Computed values

C2H6P2S6 (P2_1/c, monoclinic) by r2SCAN+rVV10 -> centroid of the occupied S 3p PDOS (E_VBM = 0) -2.55 eV